Calculations on TiCu2Rb2S4 [P4_2/mcm] with vdW-DF-cx yield a volume of the unit cell of 402.8 Å³ and a number of formula units Z of 2.
With r²SCAN, we obtain for Pt4Mg3Si2 [C2/m] a volume of the unit cell (Z = 2) of 290.3 Å³ and a volume per atom of 16.13 Å³.
With r2SCAN+rVV10, we obtain for TaTe2O6Cl [P-1] a volume of the unit cell (10 atoms) of 167.3 Å³ and a volume per atom of 16.73 Å³.
Calculations on GeSi2C2 [R3m] with rev-vdW-DF2 yield a volume of the unit cell (hexagonal axes) of 390.8 Å³, a number of formula units Z of 6 and a volume per atom of 13.03 Å³.
With r2SCAN+rVV10, we obtain for Sc4AsTe3 [Cmmm] a volume of the unit cell (Z = 2) of 384.2 Å³.
With LDA, we obtain for InRbS2 [C2/c] a volume of the unit cell (64 atoms) of 1785 Å³ and a volume per atom of 27.89 Å³.
Calculations on NiHfGe2 [Pmn2_1] with PET-OMAD-S (machine-learned potential) yield a volume of the unit cell of 125.2 Å³, a number of atoms in the cell of 8 and a volume per atom of 15.65 Å³.
With TM, we obtain for TaVO5 [P4/n] (remark: doubtful: this method may have relaxed the cell to another structure than the given one) a volume of the unit cell (Z = 2) of 177.8 Å³.
With r2SCAN+U, we obtain for Rb2V3O8 [P4bm] a volume of the unit cell (Z = 2) of 444.3 Å³ and a volume per atom of 17.09 Å³.
With r2SCAN+rVV10, we obtain for CaMgSe2 [Cmcm] a volume of the unit cell (16 atoms) of 402.6 Å³.
Calculations on Ni9FeMn2 [P-3m1] with HISS yield a volume of the unit cell of 137.3 Å³ and a number of atoms in the cell of 12.
Calculations on InGeP [R3m] with r²SCAN (remark: doubtful) yield a volume of the unit cell (hexagonal axes, Z = 3) of 208.1 Å³ and a volume per atom of 23.12 Å³.
Calculations on Ag2ZnAl [Pmm2] with r²SCAN yield a volume of the unit cell of 64.16 Å³ and a number of atoms in the cell of 4.
Calculations on Ga2Al3As5 [R3m] with r²SCAN yield a volume of the unit cell (hexagonal axes) of 685.1 Å³ and a number of formula units Z of 3.
With LDA, we obtain for Cu2ZrSn [P63/mmc] a volume of the unit cell (8 atoms) of 127.8 Å³.
Calculations on NiLiF4 [P2_1/c] with r²SCAN yield a volume of the unit cell of 120.8 Å³, a number of atoms in the cell of 12 and a volume per atom of 10.07 Å³.
Calculations on Cd5Se3Te2 [Imm2] with HSE06 yield a volume of the unit cell of 627.7 Å³ and a number of atoms in the cell of 20.
Calculations on Pb2SeS [P4mm] with LDA yield a volume of the unit cell (4 atoms) of 104.8 Å³.
With r²SCAN, we obtain for Hf3N4 [Pnma] a volume of the unit cell (28 atoms) of 369.9 Å³.
Calculations on SnAg2BaTe4 [I222] with r²SCAN yield a volume of the unit cell (Z = 2) of 556.8 Å³.
With PET-OMat-S (machine-learned potential), we obtain for AgS3 [Im-3m] a volume of the unit cell (Z = 2) of 139.6 Å³.
Calculations on Pb3IF5 [Pmn21] with PBE yield a volume of the unit cell (18 atoms) of 373.0 Å³ and a volume per atom of 20.72 Å³.
Calculations on ZrO2 [Pbcn] with PBEsol (remark: doubtful: it relaxed to a cell whose proportions differ from the given one's by over 8%) yield a volume of the unit cell (12 atoms) of 134.6 Å³.
With r²SCAN, we obtain for KInF4 [Cmc21] a volume of the unit cell (24 atoms) of 415.9 Å³ and a volume per atom of 17.33 Å³.
Calculations on MgAl2Te4 [I-4] with r2SCAN+rVV10 yield a volume of the unit cell of 452.2 Å³ and a number of atoms in the cell of 14.
With LDA, we obtain for Heusler ScPd2Sn [Fm-3m] a volume of the unit cell of 265.8 Å³ and a number of atoms in the cell of 16.
With r²SCAN, we obtain for Sc2AsSe [Pmmn] a volume of the unit cell of 163.9 Å³ and a number of atoms in the cell of 8.
Calculations on Sr2YSbO6 [P21/c] with r²SCAN yield a volume of the unit cell (Z = 2) of 281.2 Å³.
With PET-MAD-S 1.6 (machine-learned potential), we obtain for SrP [P-6m2] a volume of the unit cell of 114.1 Å³, a number of atoms in the cell of 4 and a volume per atom of 28.53 Å³.
With r2SCAN+U+rVV10, we obtain for C2H7K2NO13V2 [P-1] a volume of the unit cell of 587.5 Å³, a number of formula units Z of 2 and a volume per atom of 10.88 Å³.
With r2SCAN+rVV10, we obtain for BN [Fmm2] a volume of the unit cell (Z = 4) of 70.82 Å³.
Calculations on PtY16Si11 [P-4] with r²SCAN yield a volume of the unit cell of 678.7 Å³ and a number of atoms in the cell of 28.